Calculated properties

When Cs2TeI (Cmcm) is calculated with r²SCAN+rVV10, the energy above hull is 79 meV/atom, the cohesive energy is 2.75 eV/atom, the states at Fermi level is 0.08 per eV per atom, the unenhanced Sommerfeld coefficient is 0.76 mJ/(mol K²), the density is 4.71 g/cm³ and the formation energy with spin-orbit coupling is -1.368 eV/atom.
When Sr2BiAs2 (P4/mbm) is calculated with r²SCAN+rVV10, the energy above hull is 61 meV/atom, the cohesive energy is 3.49 eV/atom, the states at Fermi level is 0.54 per eV per atom, the unenhanced Sommerfeld coefficient is 6.40 mJ/(mol K²), the density is 6.25 g/cm³ and the formation energy with spin-orbit coupling is -0.964 eV/atom.
We ran r²SCAN+rVV10 on La6Se5S (C2/m) and found that its energy above hull is 3 meV/atom, its cohesive energy is 5.80 eV/atom, its states at Fermi level is 0.58 per eV per atom, its unenhanced Sommerfeld coefficient is 16.4 mJ/(mol K²) and its density is 6.31 g/cm³.
When NiCu3Al (Cm) is calculated with PBEsol+DMFT, the electronic heat capacity coefficient γ is 11.010 mJ/(mol K²).
We ran r²SCAN on Ba2IrAl2 (R-3m) and found that its energy above hull is 26 meV/atom, its cohesive energy is 4.20 eV/atom, its states at Fermi level is 0.57 per eV per atom, its unenhanced Sommerfeld coefficient is 6.75 mJ/(mol K²), its density is 5.41 g/cm³ and its formation energy with spin-orbit coupling is -0.518 eV/atom.
When SrGaBi2 (P4/mmm) is calculated with r²SCAN+rVV10, the energy above hull is 125 meV/atom, the cohesive energy is 2.95 eV/atom, the states at Fermi level is 0.34 per eV per atom, the unenhanced Sommerfeld coefficient is 3.24 mJ/(mol K²), the density is 8.20 g/cm³ and the formation energy with spin-orbit coupling is -0.449 eV/atom.
We ran r²SCAN+rVV10 on Zn2P2S6 (R-3) and found that its vibrational entropy (50 K) is 29 J/(mol K), its vibrational entropy (100 K) is 88 J/(mol K), its vibrational entropy (200 K) is 195 J/(mol K), its vibrational entropy (298 K) is 275 J/(mol K), its vibrational entropy (600 K) is 435 J/(mol K) and its vibrational entropy (1000 K) is 559 J/(mol K).
When SrRu2Zn2B (P4/mmm) is calculated with r²SCAN, the energy above hull is 30 meV/atom, the cohesive energy is 4.17 eV/atom, the states at Fermi level is 0.63 per eV per atom, the unenhanced Sommerfeld coefficient is 8.94 mJ/(mol K²) and the density is 7.15 g/cm³.
We ran r²SCAN on Rh3AuGe4 (Pm) and found that its energy above hull is 0.0 meV/atom, its cohesive energy is 4.83 eV/atom, its states at Fermi level is 0.19 per eV per atom, its unenhanced Sommerfeld coefficient is 3.68 mJ/(mol K²), its density is 10.42 g/cm³ and its formation energy with spin-orbit coupling is -0.431 eV/atom.
We ran r²SCAN on Cr2RuIr5 (Amm2) and found that its energy above hull is 26 meV/atom, its cohesive energy is 6.30 eV/atom, its states at Fermi level is 0.73 per eV per atom, its unenhanced Sommerfeld coefficient is 13.84 mJ/(mol K²), its density is 17.78 g/cm³ and its formation energy with spin-orbit coupling is -0.196 eV/atom.
We ran PBEsol+DMFT on NbCo2Si (Fm-3m) and found that its electronic heat capacity coefficient γ is 26.552 mJ/(mol K²).
We ran r²SCAN+rVV10 on non-crystalline Al0.9Sc0.1O0.965N0.357 (remark: a learned potential made the glass) and found that its vibrational entropy at 300 K is 1.56 k_B per atom and its zero-point energy is 90.2 meV/atom.